First-principles data

Calculations on orthorhombic Ag1 Hf1 Zn14 (Amm2) with DFT-r2SCAN yield an energy above hull of 77 meV/atom, a cohesive energy of 1.89 eV/atom, a states at Fermi level of 0.24 per eV per atom, an unenhanced Sommerfeld coefficient of 9.0 mJ/(mol K²), a density of 8.23 g/cm³ and a formation energy with spin-orbit coupling of -0.021 eV/atom.
Calculations on rhombohedral Co3 Mn3 Si2 (R3m) with DFT-r2SCAN yield an energy above hull of 23 meV/atom, a cohesive energy of 4.57 eV/atom, a states at Fermi level of 0.32 per eV per atom, an unenhanced Sommerfeld coefficient of 6.00 mJ/(mol K²) and a density of 7.37 g/cm³.
Calculations on tetragonal As2 Fe2 La1 (I4/mmm) with DFT-r2SCAN yield an energy above hull of 57 meV/atom, a cohesive energy of 4.52 eV/atom, a states at Fermi level of 0.33 per eV per atom, an unenhanced Sommerfeld coefficient of 3.90 mJ/(mol K²) and a density of 7.03 g/cm³.
With DFT-r2SCAN, we obtain for HfAlSi (Cmcm) an energy above hull of 63 meV/atom, a cohesive energy of 5.39 eV/atom, a states at Fermi level of 0.43 per eV per atom, an unenhanced Sommerfeld coefficient of 3.06 mJ/(mol K²), a density of 7.88 g/cm³ and a formation energy with spin-orbit coupling of -0.512 eV/atom.